Compound & Symmetry & Theory & Magnetocrystalline anisotropy constant [MJ/m³] & MAE [meV per magnetic atom] \\
\hline
Ti₃Cr₂Ge₃ & P6₃/mcm, hexagonal & r²SCAN with spin–orbit coupling & -0.23 & -0.088 \\
Pt₂CoGa & P4/mmm, tetragonal & r²SCAN with spin–orbit coupling & 8.73 & 3.1 \\